DFT results

When Sr₂CaIr(010) surface (Pnma) (t_film = 4.8 Å) is calculated with DFT-r2SCAN, the surface energy σ is 0.5 J/m^2.

We ran DFT-r2SCAN on CaPtSi(010) surface (P2₁/c) (top layer Pt, then CaSi) and found that its surface energy σ is 1.1 J/m^2.

We ran DFT-r2SCAN on MnAg₃(201) surface (Cmmm) and found that its surface energy σ is 1.0 J/m^2.

When the (11-20) surface of MgCd4S2Te3 (R3m) (8.8 Å film) is calculated with DFT-r2SCAN, the surface energy σ is 0.3 J/m^2.

We ran r2SCAN+D3(BJ)+SOC on Mg₂YAg(110) surface (F-43m) (t_film = 5.0 Å) (remark: doubtful: it includes the strain energy of another functional's geometry) and found that its surface energy σ is 1.1 J/m^2.

When the (11-20) surface of AcCuTeO6 (P312) (7.8 Å film) is calculated with DFT-PBEsol (remark: doubtful), the surface energy σ is 1.0 J/m^2.

When the (11-20) surface of BaPdAs (P-6m2) (8.6 Å film) is calculated with TM (remark: doubtful: it includes the strain energy of another functional's geometry), the surface energy σ is 1.0 J/m^2.

When La₆P₅(010) surface (C2/m) (top layer half a plane of La₂P, then La₂P₂) is calculated with r2SCAN+rVV10, the surface energy σ is 1.1 J/m^2.

When Sr₂RuNbO₆(100) surface (P2₁/c) is calculated with DFT-r2SCAN (remark: perhaps lowered by a distortion), the surface energy σ is 1.4 J/m^2.

We ran DFT-HSE06 on Hf₂AsP(11-20) surface (P6₃/mmc) (t_film = 3.7 Å) (remark: doubtful: it includes the strain energy of another functional's geometry) and found that its surface energy σ is 1.3 J/m^2.

We ran DFT-r2SCAN on MnFe₄Ga(0001) surface (P3m1) and found that its surface energy σ is 2.1 J/m^2.

We ran DFT-r2SCAN on the (111) surface of Y2ZnO4 (C2/m) and found that its surface energy σ is 0.8 J/m^2.

We ran DFT-r2SCAN on TlAsO₂(110) surface (Cc) and found that its surface energy σ is 0.1 J/m^2.

When PtPdAgB(11-20) surface (R3m) (t_film = 6.1 Å) is calculated with PET-OMAD-S (machine-learned potential), the surface energy σ is 1.5 J/m^2.

We ran r2SCAN+rVV10 on AgAlSnSe₄(101) surface (I-4) and found that its surface energy σ is 0.6 J/m^2.

When Rb₂TeO₃(01-11) surface (P-3) is calculated with DFT-r2SCAN (remark: perhaps lowered by a distortion), the surface energy σ is 0.2 J/m^2.

When MgCdS₂(010) surface (Cm) (t_film = 6.1 Å) is calculated with DFT-PBEsol, the surface energy σ is 0.6 J/m^2.

We ran rev-vdW-DF2 on FeB-type HfSi(001) surface (t_film = 7.8 Å) (remark: doubtful: it includes the strain energy of another functional's geometry) and found that its surface energy σ is 2.6 J/m^2.

We ran DFT-PBEsol on the (010) surface of CsPbAs (R3m) (10.9 Å film) and found that its surface energy σ is 0.4 J/m^2.

We ran r2SCAN+rVV10 on GaSbS₄(103) surface (I-4) (remark: perhaps lowered by a distortion) and found that its surface energy σ is 0.4 J/m^2.

When SrMo₄Re₂Se₈(1-10) surface (P-1) is calculated with DFT-r2SCAN, the surface energy σ is 0.4 J/m^2.

We ran r2SCAN+rVV10 on Sn₅O₆(210) surface (P2₁/c) and found that its surface energy σ is 0.6 J/m^2.

We ran DFT-r2SCAN on PbSb2O6-type CaSb₂O₆(10-11) surface (P-31m) and found that its surface energy σ is 1.1 J/m^2.

We ran DFT-r2SCAN on the (10-12) surface of SrLaGa4 (P6/mmm) (ending in Ga over Ga and SrLa) and found that its surface energy σ is 0.9 J/m^2.